DFT results

- V2Bi [I4/mmm]: r2SCAN meta-GGA density ρ 8.33 g cm⁻³, energy of cohesion 3.85 eV per atom, electronic DOS g(EF) 0.481 per eV per atom
- Mg3Ta2N4 [P2/m]: r2SCAN meta-GGA density ρ 7.85 g cm⁻³, decomposition energy (negative if stable) 45 meV per atom, energy of cohesion 5.63 eV per atom, electronic DOS g(EF) 0.11 per eV per atom
- Hf28.5Al5.8O65.7 glass: r2SCAN+rVV10 (remark: a learned potential made the glass) density ρ 8.753 g cm⁻³, Young's modulus 169.045 GPa, mean cation coordination number 6.167, average distance between bonded atoms 2.068 Å, formation energy per atom -3.660 eV per atom
- Rb4SnO4 [P-1]: r2SCAN meta-GGA density ρ 4.29 g cm⁻³, decomposition energy (negative if stable) -77 meV per atom, energy of cohesion 3.58 eV per atom
- La2AsI2 [R-3m]: vdW-DF3-opt2 density ρ 5.66 g cm⁻³, decomposition energy (negative if stable) -34 meV per atom, electronic DOS g(EF) 0.38 per eV per atom
- Al30.9Mg11.4O57.7 glass: r2SCAN+rVV10 (remark: a learned potential made the glass) density ρ 3.004 g cm⁻³, Young's modulus 139.304 GPa, mean cation coordination number 4.486, average distance between bonded atoms 1.857 Å, formation energy per atom -3.157 eV per atom
- CrRhSn2 [No. 166]: r2SCAN meta-GGA density ρ 8.49 g cm⁻³, decomposition energy (negative if stable) 34 meV per atom, energy of cohesion 4.13 eV per atom, electronic DOS g(EF) 0.29 per eV per atom
- Ag3CuSe2 [No. 166]: r2SCAN meta-GGA density ρ 5.415 g cm⁻³, average nearest-neighbor distance ⟨dNN⟩ 2.342 Å, a 8.251 Å, unit-cell parameter c 8.504 Å, shortest interatomic distance involving Ag 2.459 Å [experiment: Ag1.5Cu0.5Se (alloy, fcc, Fm-3m): density = 7.95 g/cm³ (523 K, X-ray diffraction)]
- MgGaAt5 [No. 11]: r2SCAN+rVV10 density ρ 6.68 g cm⁻³, decomposition energy (negative if stable) 11 meV per atom
- Zn24.2Ga20.6O55.2 glass: r2SCAN+rVV10 (remark: a learned potential made the glass) density ρ 5.300 g cm⁻³, Young's modulus 97.596 GPa, mean cation coordination number 4.245, average distance between bonded atoms 1.928 Å, formation energy per atom -1.784 eV per atom
- NaAgAs [No. 44]: r2SCAN meta-GGA density ρ 5.61 g cm⁻³, decomposition energy (negative if stable) 43 meV per atom, energy of cohesion 2.57 eV per atom, electronic DOS g(EF) 0.18 per eV per atom
- SiBr2Cl2 [No. 14]: r2SCAN+rVV10 density ρ 2.81 g cm⁻³, decomposition energy (negative if stable) 7 meV per atom, energy of cohesion 3.27 eV per atom